Q: What does r2SCAN give for a random alloy of LaPd2Ga1.5Sb0.5 (P4/nmm)?
A: The mean nearest neighbour distances (Pd–Ga) is 2.54 Å and the mean nearest neighbour distances (Pd–Sb) is 2.69 Å.

Q: What does r2SCAN give for a statistically disordered mixed crystal of Cu₂Zn₀.₇₅Mg₀.₂₅SiS₄ (Pmn2₁)?
A: The mean nearest neighbour distances (Zn–S) is 2.35 Å and the mean nearest neighbour distances (Mg–S) is 2.44 Å.

Task: estimate the r2SCAN result for a statistically disordered mixed crystal of Al₁.₂₅Ga₀.₇₅O₃ (R3̄c).
Answer: mean nearest neighbour distances (Ga–O) 1.99 Å and mean nearest neighbour distances (Al–O) 1.92 Å

Task: estimate the r2SCAN result for a statistically disordered mixed crystal of V₂.₂₅Nb₀.₇₅B₄ (Immm).
Answer: mean nearest neighbour distances (Nb–B) 2.35 Å and mean nearest neighbour distances (V–B) 2.31 Å

Task: estimate the r2SCAN+rVV10 result for a statistically disordered mixed crystal of Mg₀.₃₇₈Ge₀.₆₂₂Te (R3m).
Answer: mean nearest neighbour distances (Ge–Te) 3.00 Å and mean nearest neighbour distances (Mg–Te) 2.98 Å

Q: What does r2SCAN give for a statistically disordered mixed crystal of Sc₂Ge₁.₈Si₀.₂O₇ (C2/m)?
A: The mean nearest neighbour distances (Ge–O) is 1.75 Å and the mean nearest neighbour distances (Si–O) is 1.63 Å.

Task: estimate the r2SCAN result for a statistically disordered mixed crystal of RhMg₀.₅Ga₀.₅ (Pm3̄m).
Answer: mean nearest neighbour distances (Rh–Ga) 2.60 Å and mean nearest neighbour distances (Rh–Mg) 2.66 Å